First-principles data

crystal & space group & system & theory & result \\
\hline
AgCd$_2$GaSe$_4$ & I$\bar{4}$2m, #121 & Ga$_{\mathrm{Cd}}$ center, in the growth limit that most favours this defect & r2SCAN+rVV10 with HSE06 band edges & formation energy with Fermi level in mid gap 0.17 eV \\
K$_2$Ge(IO$_3$)$_6$ & R$\bar{3}$, #148 & N$_{\mathrm{O}}$ center, 18f site at (0.08, 0.16, 0.1), in equilibrium with the host's decomposition products & r2SCAN with HSE06 band edges & formation energy with Fermi level at valence band top (charge +3) 1.16 eV; formation energy with Fermi level at valence band top (charge +2) 2.32 eV; formation energy with Fermi level at valence band top (charge 0) 5.77 eV; formation energy with Fermi level at valence band top (charge -1) 7.60 eV \\
La$_2$CuScSe$_5$ & Cmc2$_1$, #36 & - & r2SCAN & energy above hull 0.0 meV/atom; cohesive energy 5.05 eV/atom; density 6.01 g/cm³ \\
smirnite (Bi$_2$O$_2$(TeO$_3$)) & - & Pm$_{\mathrm{Bi}}$ center, 8d site (0.11, 0.09, 0.47) & r2SCAN+rVV10 with HSE06 band edges & unpaired electrons outside 4f shells (charge +3) 1; unpaired electrons outside 4f shells (charge +2) 0.00; unpaired electrons outside 4f shells (charge 0) 0.00 \\
Mg$_3$AuZn$_2$ & Cmmm, #65 & - & r2SCAN & resistivity times mean free path along worst axis 10.1 ×10⁻¹⁶ Ω m² \\
Hf2Pd2InBi & I-42d & - & r2SCAN & electrons per atom (filled shells, Hf 5d) 2.8; band centre from the valence band top (filled shells, Hf 5d) -2.33 eV; electrons per atom (filled shells, Pd 4d) 9.1; band centre from the valence band top (filled shells, Pd 4d) -4.11 eV; electrons per atom (filled shells, In 5s) 1.1; band centre from the valence band top (filled shells, In 5s) -5.97 eV \\
BaO(100) (Fm$\bar{3}$m)/BaTiO$_3$(100) (Amm2) heterointerface & - & - & r2SCAN+rVV10 with HSE06 band edges & valence offset (film less substrate) 0.167 eV; conduction offset (film less substrate) -0.122 eV \\
C$_{15}$H$_{14}$N$_2$ & Fdd2, #43 & - & r2SCAN+rVV10 & electron effective mass 15.00 electron masses \\